Computed values

formula & symmetry & system & method & lattice thermal conductivity within one 100 nm grain (a) [W/(m K)] & lattice thermal conductivity within one 100 nm grain (b) [W/(m K)] & lattice thermal conductivity within one 100 nm grain (c) [W/(m K)] \\
\hline
MgV(CO$_{3}$)$_{2}$ & R$\bar{3}$, #148 & evaluated at temperature T = 600 K & r²SCAN+U & 7.2 & 7.2 & 5.7 \\
HNaO4SiZn & P212121 & T = 300 K & r²SCAN & 1.9 & 1.5 & 1.6 \\
CuO & I4/m & at 300 K & r²SCAN & 7.7 & 7.7 & 23 \\
NiCrO$_{4}$ (nickel(II) chromate) & Cmcm, #63 & evaluated at temperature T = 600 K & r²SCAN+U & 5.4 & 3.9 & 4.2 \\
LaMg$_{3}$Sb$_{3}$ (lanthanum magnesium antimonide) & R$\bar{3}$, #148 & evaluated at temperature T = 600 K & r²SCAN+rVV10 & 1.1 & 1.1 & 1.4 \\
Ba2CaCu2HgO6 & P4/mmm & at 300 K & r²SCAN & 3.3 & 3.3 & 1.2 \\
Sr$_{2}$YTaO$_{6}$ (strontium yttrium tantalate) & P2$_{1}$/c, #14 & evaluated at temperature T = 600 K & r²SCAN & 1.6 & 1.6 & 1.7 \\
Tm$_{2}$ZnS$_{4}$ (thulium zinc sulfide) & Pnma, #62 & evaluated at temperature T = 600 K & r²SCAN & 1.1 & 1.5 & 1.4 \\